Simulation summary

We ran DFT (LDA) on MnBiO4 in I41/amd (remark: other calculations of this phase find no net moment) and found that its total magnetic moment is 2.00 μB/formula unit.

When orthorhombic Cd2Ga3P3Se2 in Cmc21 is calculated with r2SCAN+rVV10, the net moment is 0.00 μB/formula unit.

When VNi2 in Cmcm is calculated with LDA (VWN), the net magnetic moment is 0.00 μB per formula unit.

When trigonal AgYSe2 in P-3m1 is calculated with DFT-PBEsol, the magnetic moment is 0.00 μB per formula unit.

When Pt2Se3 in R-3m is calculated with r2SCAN+rVV10, the net moment per formula unit is 0.00 μB.

When orthorhombic LiCu2F5 in Cmcm is calculated with DFT-HSE06 (remark: other calculations of this phase find no net moment), the total spin moment is 2.0 μB per formula unit.

When rhombohedral AuBi4Te2 in R3m is calculated with r2SCAN+D4, the total spin moment is 0.00 μB per formula unit.

We ran HSEsol on triclinic Hf4AsN4Te in P-1 and found that its magnetic moment per formula unit is 0.00 μB.